When Hg2Cd3Te5 (I-4m2) is calculated with DFT-r2SCAN, the conventional cell volume (20 atoms) is 707.3 Å³. When CsCl-type ZnTi is calculated with DFT-PBEsol, the conventional cell volume (2 atoms) is 29.79 Å³. When Zn2Be2STe3 (Pm) is calculated with DFT-r2SCAN, the conventional cell volume is 186.0 Å³ and the number of atoms in the cell is 8. We ran MACE-MPA-0 (machine-learned potential) on V2RhPt (Cmmm) and found that its conventional cell volume (8 atoms) is 111.8 Å³. When zinc-blende MgS is calculated with SCAN, the conventional cell volume is 179.5 Å³ and the number of atoms in the cell is 8. We ran PET-OMat-S (machine-learned potential) on Ge3Si3N8 (R3) and found that its conventional cell volume (hexagonal axes) is 448.4 Å³, its number of atoms in the cell is 42 and its volume per atom is 10.68 Å³. When β-V3S is calculated with DFT-r2SCAN, the conventional cell volume (32 atoms) is 398.1 Å³. We ran DFT-r2SCAN on WScB4 (Pbam) and found that its conventional cell volume is 237.4 Å³ and its number of atoms in the cell is 24. When AlGaP2 (P-4m2) is calculated with GFN1-xTB (tight binding), the conventional cell volume is 87.69 Å³, the number of formula units Z is 1 and the volume per atom is 21.92 Å³. We ran rev-vdW-DF2 on SnC (P-6m2) and found that its conventional cell volume (2 atoms) is 29.39 Å³. When AlCuYCa (F-43m) is calculated with DFT-PBEsol, the conventional cell volume (16 atoms) is 357.1 Å³. When L12 Pd3V is calculated with DFT-r2SCAN, the conventional cell volume is 58.40 Å³ and the number of atoms in the cell is 4. When HgTe (F-43m) is calculated with DFT-PBE, the conventional cell volume (8 atoms) is 294.9 Å³. When MoAs (I41md) is calculated with DFT-r2SCAN, the conventional cell volume (8 atoms) is 129.7 Å³. We ran PET-OMat-S (machine-learned potential) on Au2Cu2AlIn3Te8 (C2) and found that its conventional cell volume is 1022 Å³, its number of formula units Z is 2 and its volume per atom is 31.93 Å³. We ran DFT-r2SCAN on ScZr2Ru4Ga (R-3m) and found that its conventional cell volume (hexagonal axes) is 384.7 Å³ and its number of formula units Z is 3. When AuBiSe2 (P3m1) is calculated with DFT-PBE, the conventional cell volume is 127.0 Å³, the number of atoms in the cell is 4 and the volume per atom is 31.74 Å³. We ran DFT-PBEsol on Ti5MgN6 (C2/m) and found that its conventional cell volume is 223.9 Å³ and its number of atoms in the cell is 24. We ran DFT (LDA) on ScTi2PdN (I4/mcm) and found that its conventional cell volume (Z = 4) is 275.7 Å³. We ran DFT-PBEsol on V2Zn3O8 (P-1) and found that its conventional cell volume (13 atoms) is 159.9 Å³. When VGe2 (I4/mmm) is calculated with DFT-HSE06, the conventional cell volume (6 atoms) is 85.53 Å³. We ran DFT-r2SCAN on MgTlLiTe2 (P42/mmc) and found that its conventional cell volume is 302.6 Å³ and its number of formula units Z is 2. When Ga4InN4Sb (R3m) is calculated with GFN1-xTB (tight binding), the conventional cell volume (hexagonal axes) is 450.6 Å³ and the number of formula units Z is 3. When BiCdRbBr3Cl3 (P1) is calculated with PET-OMAD-S (machine-learned potential), the conventional cell volume (Z = 1) is 315.7 Å³ and the volume per atom is 35.08 Å³. When Al4P3As (Amm2) is calculated with PET-OMat-S (machine-learned potential), the conventional cell volume is 344.1 Å³, the number of atoms in the cell is 16 and the volume per atom is 21.51 Å³. When NbSeCl3 (P2/c) is calculated with r2SCAN+rVV10, the conventional cell volume is 495.4 Å³, the number of atoms in the cell is 20 and the volume per atom is 24.77 Å³. When Pt7Te (Fm-3m) is calculated with vdW-DF3-opt1, the conventional cell volume (32 atoms) is 514.7 Å³. When In4Pd2Sc (P4/mmm) is calculated with DFT-r2SCAN, the conventional cell volume is 142.9 Å³ and the number of formula units Z is 1. When GaLiTe2 (I4/mcm) is calculated with DFT-PBEsol, the conventional cell volume (Z = 4) is 408.0 Å³ and the volume per atom is 25.50 Å³. When ThCr2Si2-type Ir2YSi2 is calculated with DFT-PBEsol, the conventional cell volume is 161.5 Å³ and the number of formula units Z is 2. When Lu10CuAu (I4/mmm) is calculated with DFT-r2SCAN, the conventional cell volume is 637.2 Å³, the number of atoms in the cell is 24 and the volume per atom is 26.55 Å³. When Ga6As5Sb (P-4m2) is calculated with DFT-PBEsol, the conventional cell volume is 283.0 Å³ and the number of formula units Z is 1.